Calculated properties

r2SCAN gives MgGa2S4 (magnesium gallium sulfide) (space group No. 15) a position of the strongest infrared absorption band of 285 cm-1, an integrated intensity of the strongest infrared absorption band of 203 km/mol, a summed IR intensity ΣI_IR of 2620 km/mol and a highest polar longitudinal optical phonon frequency of 444 cm-1.